Calculated properties

alpha-Bi2O2(SeO3), interstitial Li atom
functional: r2SCAN+rVV10 with HSE06 band edges
remark: further charges may be stable
PL FWHM (300 K, hole capture, initial charge 0): 0.80 eV

monoclinic CaLaAgTe3 in P2_1/m, vanadium substitutional on Ca
functional: r2SCAN+rVV10 with HSE06 band edges
remark: further charges may be stable
PL FWHM (300 K, electron capture, initial charge +1): 0.23 eV

rhombohedral strontium titanium trioxide in R-3c, Eu substitutional on Sr
functional: r2SCAN with HSE06 band edges
remark: By its imaginary polar vibration the perfect crystal would distort at 0 K, and these numbers are for the undistorted form
PL FWHM (300 K, hole capture, initial charge 0): 0.47 eV

quartz-type BAsO4 in P3121, N on O's site, site 6c at 0.13 0.72 0.29
functional: r2SCAN with HSE06 band edges
PL FWHM (300 K, hole capture, initial charge -1): 0.78 eV

clinoenstatite (magnesium metasilicate) in P2_1/c, Si-on-Mg antisite defect, Wyck. 4e, frac. coords [0.24, 0.01, 0.46]
functional: r2SCAN with HSE06 band edges
remark: further charges may be stable
PL FWHM (300 K, hole capture, initial charge +1): 0.97 eV

corundum-type Mg4Ta2O9 in P-3c1, Al on Mg's site, site 4d at 1/3 2/3 0.31
functional: HSE06
remark: further charges may be stable
PL FWHM (300 K, hole capture, initial charge 0): 0.76 eV

cubic Zn4B6O13 in I-43m, Li substitutional on Zn
functional: r2SCAN with HSE06 band edges
remark: further charges may be stable
PL FWHM (300 K, electron capture, initial charge 0): 0.91 eV

alpha-Al2O3 in R-3c, Be on Al's site
functional: r2SCAN with HSE06 band edges
PL FWHM (300 K, electron capture, initial charge 0): 0.83 eV

MgCd7Te8 in F-43m, Mg vacancy
functional: r2SCAN+rVV10 with HSE06 band edges
remark: further charges may be stable
PL FWHM (300 K, electron capture, initial charge -1): 0.30 eV

monoclinic strontium gallate in P2_1/c, Li substitutional on Sr, Wyck. 4e, frac. coords [0.22, 0.61, 0.23]
functional: DD-RSH-CAM
PL FWHM (300 K, electron capture, initial charge 0): 0.80 eV

monoclinic diarsenic triselenide, Br substitutional on Se, Wyck. 4e, frac. coords [0.13, 0.62, 0.6]
functional: HSE06
PL FWHM (300 K, hole capture, initial charge 0): 0.38 eV

stibnite diantimony trisulfide, O substitutional on S, 4c site (0.2, 0.25, 0.31)
functional: r2SCAN+rVV10 with HSE06 band edges
remark: further charges may be stable
PL FWHM (300 K, hole capture, initial charge -2): 0.35 eV

rhombohedral Ba3Al(BO3)3 in R-3, Nd substitutional on Ba
functional: r2SCAN with HSE06 band edges
PL FWHM (300 K, hole capture, initial charge 0): 0.82 eV

double perovskite Ba2YSbO6 in Fm-3m, F on O's site
functional: r2SCAN with HSE06 band edges
PL FWHM (300 K, hole capture, initial charge -1): 0.77 eV

cubic trisilicon tetranitride, N-on-Si antisite defect, site at 0.12 0.12 0.12, multiplicity 8, Wyckoff letter a
functional: r2SCAN with HSE06 band edges
remark: further charges may be stable
PL FWHM (300 K, hole capture, initial charge -1): 0.64 eV

YCo3O6 in C2/m, interstitial O
functional: r2SCAN with HSE06 band edges
remark: further charges may be stable
PL FWHM (300 K, hole capture, initial charge -1): 0.38 eV

hexagonal lanthanum sesquioxide in P-3m1, Au substitutional on La
functional: r2SCAN with HSE06 band edges
remark: further charges may be stable
PL FWHM (300 K, hole capture, initial charge -1): 0.72 eV

Ba3Al4O9 in P-1, Mg on Al's site, site 2i at 0.41 0.18 0.81
functional: r2SCAN with HSE06 band edges
remark: further charges may be stable
PL FWHM (300 K, electron capture, initial charge 0): 0.70 eV

monoclinic Tm4O4(BO3)Cl in P2_1/c, Eu substitutional on Tm, Wyck. 4e, frac. coords [0.32, 0.61, 0.78]
functional: r2SCAN with HSE06 band edges
PL FWHM (300 K, hole capture, initial charge -1): 0.60 eV

monoclinic ordered In0.25Ga0.75N in Cm, vanadium substitutional on Ga, site at 0.5 0 0.5, multiplicity 2, Wyckoff letter a
functional: r2SCAN with HSE06 band edges
PL FWHM (300 K, hole capture, initial charge +1): 0.49 eV

tetragonal Sr2GaNbO6 in I4/m, Ga-on-Nb antisite defect
functional: r2SCAN with HSE06 band edges
PL FWHM (300 K, electron capture, initial charge -1): 0.61 eV

orthorhombic palladium(II) iodate in Pbca, interstitial Li atom
functional: r2SCAN+rVV10 with HSE06 band edges
remark: further charges may be stable
PL FWHM (300 K, hole capture, initial charge 0): 0.50 eV

clinopyroxene magnesium metagermanate, Fe substitutional on Mg, Wyck. 4e, frac. coords [0, 0.09, 0.25]
functional: r2SCAN with HSE06 band edges
PL FWHM (300 K, hole capture, initial charge 0): 0.61 eV

orthorhombic SrCaMgSbAs in Cmc2_1, C substitutional on As
functional: r2SCAN+rVV10 with HSE06 band edges
PL FWHM (300 K, electron capture, initial charge 0): 0.32 eV